{"formula": "Rb2TeCl4Br2", "sg": "I4/mmm", "xc": "HSE06 hybrid DFT", "unit cell volume [Å³]": 601.5, "number of formula units Z": 2}
{"formula": "Ga2Ir4TmB", "sg": "P2/m", "xc": "r2SCAN meta-GGA", "unit cell volume (16 atoms) [Å³]": 226.2, "volume per atom [Å³]": 14.14}
{"formula": "Al2SiGeO6", "sg": "P31m", "xc": "r2SCAN meta-GGA", "unit cell volume [Å³]": 112.1, "number of formula units Z": 1}
{"formula": "AuAgY3La", "sg": "I4/mmm", "xc": "SOGGA", "unit cell volume (24 atoms) [Å³]": 618.0}
{"formula": "TiCoGe", "sg": "P-62m", "xc": "DFT (PBE)", "unit cell volume (9 atoms) [Å³]": 124.1}
{"formula": "Ba4AsSe3", "sg": "Pm-3m", "xc": "DFT (PBEsol)", "unit cell volume [Å³]": 281.5, "number of formula units Z": 1}
{"formula": "Y4P4TeSe3", "sg": "Cm", "xc": "r2SCAN meta-GGA", "unit cell volume [Å³]": 533.7, "number of formula units Z": 2, "volume per atom [Å³]": 22.24}
{"formula": "Cr2CaK3O8H", "sg": "C2/m", "xc": "r2SCAN+U", "unit cell volume (30 atoms) [Å³]": 455.7, "volume per atom [Å³]": 15.19}
{"formula": "TaMoS2Te2", "sg": "P-6m2", "xc": "rev-vdW-DF2", "unit cell volume (6 atoms) [Å³]": 131.7, "volume per atom [Å³]": 21.95}
{"formula": "Ti4Zn3", "sg": "P6/mmm", "xc": "DFT (PBEsol)", "unit cell volume [Å³]": 105.0, "number of formula units Z": 1, "volume per atom [Å³]": 15.01}
{"formula": "m-NbLaO4", "xc": "SevenNet-0 (machine-learned potential)", "remark": "doubtful: this method may have relaxed the cell to another structure than the given one", "unit cell volume (Z = 4) [Å³]": 348.6}
{"formula": "Al3GaP2As2", "sg": "Amm2", "xc": "r2SCAN meta-GGA", "unit cell volume [Å³]": 346.1, "number of atoms in the cell": 16}